Rb3Sr2PuO6 (C2/m)
functional: r2SCAN meta-GGA
formation energy: -2.55 eV per atom

Na2MgBrClI2 (Immm)
functional: DFT (PBEsol)
formation energy: -1.48 eV per atom

Be2ZrGeN4 (I-42m)
functional: r2SCAN meta-GGA
formation energy: -0.98 eV per atom

LaTeF (P4/nmm)
functional: SevenNet-l3i5 (machine-learned potential)
formation energy: -2.75 eV per atom

Ni3Si (Pm-3m)
functional: r2SCAN meta-GGA
formation energy: -0.44 eV per atom
observed: formation enthalpy = -149 kJ/mol, or -0.386 eV/atom (298 K)

Sc3Zr2N5 (Immm)
functional: r2SCAN meta-GGA
formation energy: -2.12 eV per atom

Cr(BF4)F2 (C2/m)
functional: r2SCAN+U
formation energy: -3.01 eV per atom

Sn6Te3Se2S (C2/m)
functional: r2SCAN+rVV10
formation energy: -0.35 eV per atom

La2SnO5 (Pnma)
functional: r2SCAN meta-GGA
formation energy: -3.03 eV per atom

Y2Mn3P4 (P6_3/mmc)
functional: r2SCAN+rVV10
formation energy: -1.08 eV per atom

InPS3Se (P1)
functional: DFT (PBEsol)
formation energy: -0.36 eV per atom

NbRhAuZn (I-4m2)
functional: RPA@r2SCAN
remark: doubtful: it includes the strain energy of another functional's geometry
formation energy: -0.25 eV per atom

Na3Ce3SnS8 (R-3m)
functional: r2SCAN+rVV10
formation energy: -1.74 eV per atom

Sr2Pd3Zn5 (Ibam)
functional: r2SCAN meta-GGA
formation energy: -0.49 eV per atom

Th4AuBi2As (P4/mmm)
functional: r2SCAN+rVV10
formation energy: -0.69 eV per atom

Sc3HfAs4 (Pm-3m)
functional: r2SCAN meta-GGA
formation energy: -1.50 eV per atom

V3CN2 (Amm2)
functional: DFT (PBEsol)
formation energy: -0.82 eV per atom

Pb5Ge4Si3 (P3m1)
functional: HSE06 hybrid DFT
remark: doubtful: it includes the strain energy of another functional's geometry
formation energy: 0.34 eV per atom

CaLa5Y4 (P4/mmm)
functional: r2SCAN meta-GGA
formation energy: 0.02 eV per atom

Sr2CuSO6 (I4/m)
functional: DFT (PBEsol)
formation energy: -1.74 eV per atom

Cu2HgSnTe4 (I-42m)
functional: HSE06 hybrid DFT
formation energy: -0.27 eV per atom

BaSr (Cmmm)
functional: r2SCAN meta-GGA
formation energy: -0.01 eV per atom

Ta3Nb3Pt2 (Pmm2)
functional: DFT (PBEsol)
formation energy: -0.43 eV per atom

Sr3LaCr2O8 (Amm2)
functional: r2SCAN+U
formation energy: -2.99 eV per atom

Ba2Ag3SnBi4 (P-4m2)
functional: r2SCAN+rVV10
formation energy: -0.43 eV per atom

VBr3 (C2/m)
functional: DFT-LDA
formation energy: -1.25 eV per atom
observed: VBr3 (R-3): formation enthalpy = -433.5 kJ/mol (298 K)

BaMgSi (Pnma)
functional: MS-PBEl
remark: doubtful: it includes the strain energy of another functional's geometry
formation energy: -0.35 eV per atom

MgAgSb (F-43m)
functional: r2SCAN meta-GGA
formation energy: -0.25 eV per atom

In2AlNAs2 (I-4m2)
functional: WC
remark: doubtful: it includes the strain energy of another functional's geometry
formation energy: -0.08 eV per atom

Ag2NiPdF6 (P-1)
functional: r2SCAN+U
formation energy: -1.57 eV per atom

Er2CuS (Cmcm)
functional: r2SCAN meta-GGA
formation energy: -1.29 eV per atom

Y2O2Te (P-3m1)
functional: DFT-LDA
formation energy: -3.20 eV per atom